First-principles data

* cubic C (100) deposited on tetragonal MoO₂ (001): r²SCAN+rVV10 (remark: an idealized interface; this method failed its lab check) reciprocal of the relaxed-ion interface capacitance per unit area -2.7 m²/F, ΔEOT (relaxed ions) -0.9 angstrom